Sr2Au3Al (Fmmm) / r2SCAN meta-GGA / perceptual lightness L*: 81 / a* value: -2 / b* coordinate in CIELAB colour space: 0.00 / CIELAB chroma: 2
LiCa2Al (No. 225) / r2SCAN meta-GGA / perceptual lightness L*: 70 / a* value: 2 / b* coordinate in CIELAB colour space: -12 / CIELAB chroma: 12
Sc2NiIr3 (R-3m) / r2SCAN meta-GGA / perceptual lightness L*: 85 / a* value: 0.00 / b* coordinate in CIELAB colour space: 1 / CIELAB chroma: 1
Y4PdPt3 (No. 25) / r2SCAN meta-GGA / perceptual lightness L*: 73 / a* value: -1 / b* coordinate in CIELAB colour space: -3 / CIELAB chroma: 3
LaPd4CuZn2 (No. 166) / r2SCAN meta-GGA / perceptual lightness L*: 81 / a* value: 0.00 / b* coordinate in CIELAB colour space: 8 / CIELAB chroma: 8
Sc2TaRh5B2 (No. 127) / r2SCAN meta-GGA / perceptual lightness L*: 74 / a* value: 0.00 / b* coordinate in CIELAB colour space: -1 / CIELAB chroma: 1
La2Mn3Cu9P7 (No. 174) / r2SCAN meta-GGA / perceptual lightness L*: 76 / a* value: -1 / b* coordinate in CIELAB colour space: 2 / CIELAB chroma: 2
Nb2IrB2 (No. 71) / r2SCAN meta-GGA / perceptual lightness L*: 79 / a* value: 1 / b* coordinate in CIELAB colour space: 4 / CIELAB chroma: 4